DFT results

At the DFT-HSE06 level, N4 V1 W3 (P3m1) shows an electronic density of states near the Fermi level (within about 0.2 eV) of 0.460 states/eV per atom, a spin polarisation in the vicinity of the Fermi level of 35.69 % and a largest atomic spin magnetic moment of 1.091 μ_B.

According to DFT-r2SCAN, Ca3Si2O6(OH)2·2H2O (Cc) has a K/μ of 2.16, a longitudinal sound velocity vL of 6.79 km s⁻¹, a transverse sound velocity of 3.63 km s⁻¹, an average elastic wave velocity vm of 4.06 km s⁻¹, a θD of 558 K and a theoretical minimum κL of 1.7 W/mK.

According to r²SCAN and r²SCAN+rVV10, Br3 Y1 (R-3) has a clamped-ion dielectric permittivity ε(∞) of 3.31, an ε_ion of 2.59, a refractive index n of 1.82, an optical anisotropy Δn of 0.091, a R (below Eg) of 0.085 and an αel of 14.2 Å³ per formula unit.

At the DFT-r2SCAN level, Nd3 O7 Ta1 (Cmcm) shows a density of states effective mass for electrons of 7.6 m₀, a conduction band effective density of states Nc at 300 K of 5.2e+20 cm⁻³, a gap to the next-higher conduction band of 0.23 eV, a hole eff. mass of 1.9 m₀, a valence band DOS mass of 2.4 m₀ and a NV (300 K) of 9.2e+19 cm⁻³.

According to r²SCAN+rVV10, Ba4Co2Se4I5 (I4/m) has a convex hull distance ΔE_hull of 10 meV atom⁻¹, an atomization energy per atom of 4.08 eV atom⁻¹, a mass density of 5.31 g/cc and a ΔHf (incl. SOC) of -1.609 eV atom⁻¹.

At the DFT-r2SCAN level, Au2 Mg3 P4 Zn2 (P-3m1) shows a DOS at EF of 0.11 per eV per atom.

According to DFT-r2SCAN, Be1 Cd1 Se2 (Pna21) has a mass density of 5.22 g/cc, a signed distance to the hull of all other phases (positive above) of 25 meV atom⁻¹ and an atomization energy per atom of 3.31 eV atom⁻¹.

At the DFT-r2SCAN level, Ca2V2O7 (P-1) (at 600 K) shows a median heat-carrier MFP of 3.0 nm, a thermal-conductivity-weighted median phonon group velocity of 2.9 km s⁻¹ and a κ-weighted median phonon relaxation time of 1.0 ps.

According to r²SCAN with HSE06 band edges, Ca on Ba's site in BaCa(CO3)2 (P321) (in the growth that favours it most) (remark: further charges may be stable) has a formation energy (EF = Eg/2) of 0.33 eV.

At the HSE06 with spin–orbit coupling level, hole transport in K2 Pt1 (Fm-3m) (remark: The holes are so heavy that they may hop rather than move in bands, which the calculation assumes) shows a Seebeck coefficient at 900 K and a carrier concentration of 1e+19 cm⁻³ of 738 uV/K, a Seebeck coefficient at 900 K and a carrier concentration of 1e+20 cm⁻³ of 540 uV/K and a Seebeck coefficient at 900 K and a carrier concentration of 1e+21 cm⁻³ of 342 uV/K.

According to SevenNet-0 (machine-learned potential), As3 Ga4 In1 N2 (R3m) has a lowest q = 0 optical phonon frequency ν_opt (minus sign if imaginary) of 33.04 cm^-1.

At the DFT-r2SCAN level, Ca2 Mo1 N3 (P-1) shows a pressure derivative of the band gap of -11.6 meV/GPa, a computed slope of Eg versus the natural logarithm of volume of 1.12 eV, a computed hydrostatic deformation potential of the lowest direct gap (dE/d ln V) of 1.46 eV and a bulk modulus under hydrostatic loading of 96.0 GPa.

At the DFT-r2SCAN level, Cu1 Mo1 Pd14 (P4/mmm) shows an average Mo Bader charge of 1.13 e, an average Pd Bader charge of -0.10 e and an average Cu Bader charge of 0.32 e.

According to DFT-r2SCAN, Y2ScP2 (P4/mbm) has an imaginary part of the dielectric constant due to interband transitions at 0.5 eV of 15, an imaginary part of the dielectric constant due to interband transitions at 0.75 eV of 6.9, an imaginary part of the dielectric constant due to interband transitions at 1 eV of 14, an imaginary part of the dielectric constant due to interband transitions at 1.25 eV of 15, an imaginary part of the dielectric constant due to interband transitions at 1.5 eV of 8.0 and an imaginary part of the dielectric constant due to interband transitions at 2 eV of 11.

According to r²SCAN with HSE06 band edges, a fluorine-on-oxygen substitution in In1 Nb1 O4 (C2/m) (site 4i at 0.13 0 0.99) (remark: further charges may be stable) has a number of unpaired electrons (q = +1) of 0.00 and a number of unpaired electrons (q = 0) of 1.

According to DFT-r2SCAN, Ba1 Ir1 Zn3 (I4mm) has a total magnetic moment per atom of 0.00 μ_B/atom.

According to DFT-HSE06, Ag1 Au1 Cs2 P2 Rb2 (C2) has a shortest P–neighbor distance in the first coordination shell of 2.406 Å and a longest P bond length in the first coordination shell of 2.452 Å.

At the DFT-r2SCAN level, Li3 O8 Pt1 Sc3 (R-3m) shows a r2SCAN gap without SOC of 2.60 eV.

At the DFT-r2SCAN level, Ca1 Pd5 (P6/mmm) shows a plasma frequency ωp of 4.97 eV, an RMS Fermi velocity of 4.43 ×10⁵ m/s, a ρ·λ of 9.67 ×10⁻¹⁶ Ω m², a minimum plasma frequency of 4.56 eV, a highest plasma frequency ωp in any direction of 5.69 eV and a product of bulk resistivity and mean free path (ρ0λ) along the optimal axis of 6.78 ×10⁻¹⁶ Ω m².

At the DFT-r2SCAN level, the Al1 Mg1 O4 Sc1(11-20) surface (R3m) (Al1 Mg1 O4 Sc1-terminated, with Al1 Mg1 O4 Sc1 beneath, from the bulk band edges) shows a valence band maximum below the vacuum level of 5.92 eV.

According to DFT-r2SCAN, Ag1 Cu1 La2 Mg4 (Amm2) has a bulk modulus of 48 GPa.

According to r²SCAN+U+rVV10, Cl7 Cs3 V1 (P4/mbm) has an energy separation between the spin-up and spin-down valence band maxima of 0.02 eV and a conduction band edge splitting ΔEc between spin channels of 0.85 eV.

According to DFT-r2SCAN, As6 Sc5 Ti1 (C2/m) has a centroid of the occupied As 4p PDOS (EF = 0) of -3.10 eV.

At the r²SCAN+rVV10 level, In2 Sb4 Sn1 Zn1 (I-42m) (at 300 K) shows a median heat-carrier MFP of 210 nm, a thermal-conductivity-weighted median phonon group velocity of 1.9 km s⁻¹ and a κ-weighted median phonon relaxation time of 100 ps.

At the PET-OMAD-S (machine-learned potential) level, Ir1 Sr2 (I4/mcm) shows an enthalpy of formation of -0.06 eV atom⁻¹.

According to HSE06+D3, Ag2 Rb1 S4 Sb1 (P3221) has a computed electronic band gap of 1.87 eV.

At the PET-OMat-S (machine-learned potential) level, the Ag2 Al4 Ni1(100) surface (I4mm) (7.1 Å film) (remark: doubtful: the cells may differ in a second way, such as a distortion that only some of them made, so their differences needn't come from the stated change) shows a surface energy of 1.01 J m-2.

At the r²SCAN+rVV10 level, As1 Mn2 Te2 (R-3m) shows an imaginary part of the dielectric constant due to interband transitions at 3 eV of 8.3 and an imaginary part of the dielectric constant due to interband transitions at 5 eV of 7.1.

According to r²SCAN with spin–orbit coupling, hole transport in Se4 Ta1 Tl3 (I-43m) has a Seebeck coefficient at 900 K and a carrier concentration of 1e+18 cm⁻³ of 780 uV/K, a Seebeck coefficient at 900 K and a carrier concentration of 1e+19 cm⁻³ of 582 uV/K, a Seebeck coefficient at 900 K and a carrier concentration of 1e+20 cm⁻³ of 384 uV/K and a Seebeck coefficient at 900 K and a carrier concentration of 1e+21 cm⁻³ of 190 uV/K.

At the r²SCAN+rVV10 level, In2Al2GeTe4 (C2) shows a volume per atom of 31.7 Å³/atom.

At the r²SCAN with spin–orbit coupling level, hole transport in Ga4 Hg1 Sb4 Te1 (R3m) (remark: The undoped crystal's own electrons and holes change the coefficient by 10 μV/K or more up to 10¹⁸ per cm³ at 300 K, up to 10¹⁹ at 600 K and up to 10¹⁹ at 900 K, and the second set's often at heavier doping and lower temperature too. Those values, of which some even have their sign reversed, hang on the gap, and on giving electrons and holes the same relaxation time. r2SCAN can close a real gap. HSE06 gives these bands a gap of 0.34 eV) shows a Seebeck coefficient at 300 K and a carrier concentration of 1e+18 cm⁻³ of 111 uV/K, a Seebeck coefficient at 300 K and a carrier concentration of 1e+19 cm⁻³ of 150 uV/K and a Seebeck coefficient at 300 K and a carrier concentration of 1e+20 cm⁻³ of 60 uV/K.

At the DFT-r2SCAN level, B6 W1 (Pmm2) shows a mass density of 7.05 g/cc, a signed distance to the hull of all other phases (positive above) of 123 meV atom⁻¹, an atomization energy per atom of 6.50 eV atom⁻¹ and a Fermi-level density of states of 0.14 per eV per atom.